DFT results

Formula	Space group	Case	Method	Remark	Result
La3Ag2Sn	Cmmm	-	r²SCAN	-	Bader partial charge averaged over La sites 1.27 e; Bader partial charge averaged over Ag sites -1.15 e; Bader partial charge averaged over Sn sites -1.52 e
SrO	Pm-3m	at 20 GPa	PBEsol+D3	doubtful	direction-averaged hole mass m$_{h}$ (harmonic mean) 0.693 m0
Bi2Pt2O7	Fd-3m	Zr on Bi's site	HSE06	further charges may be stable	ε(+/0) − E$_{v}$ 1.70 eV; E$_{c}$ − ε(+/0) 0.39 eV
CsRb$_{2}$SbI$_{6}$	R3	-	r2SCAN+rVV10	-	mean Bader basin volume V$_{Bader}$ of Cs 40.1 Å³; mean Bader basin volume V$_{Bader}$ of Rb 30.7 Å³; mean Bader basin volume V$_{Bader}$ of Sb 23.3 Å³; mean Bader basin volume V$_{Bader}$ of I 57.0 Å³
Hf3RhIrCuAl3	P-6	-	r²SCAN	-	calculated VBM–CBM gap 0.0 eV
hexagonal gallium mononitride	-	complex formed by a Sn atom occupying a Ga lattice site and a Li atom occupying a Ga lattice site	HSE06	another spin is within 0.1 eV	total magnetic moment in charge state +1 0 μ_B
4H-SiC	P63mc	Sc on Si's site next to interstitial F	HSE06	-	ε(+/0) − E$_{v}$ 0.43 eV; E$_{c}$ − ε(+/0) 2.71 eV; ε(0/2−) − E$_{v}$ 1.60 eV; E$_{c}$ − ε(0/2−) 1.54 eV
tantalum(IV) oxide (TaO$_{2}$)	I4$_{1}$/a	-	r2SCAN + SOC	The undoped crystal's own electrons and holes change the coefficient by 10 μV/K or more up to 10¹⁹ per cm³ at 600 K and up to 10²⁰ at 900 K, and the second set's often at heavier doping and lower temperature too. Those values, of which some even have their sign reversed, hang on the gap, and on giving electrons and holes the same relaxation time. r2SCAN usually makes a gap too narrow. HSE06 gives these bands a gap of 1.32 eV; The holes are so heavy that they may hop rather than move in bands, which the calculation assumes	intrinsic Seebeck coefficient at 600 K with DOS scattering -306 uV/K; intrinsic Seebeck coefficient at 900 K with DOS scattering -247 uV/K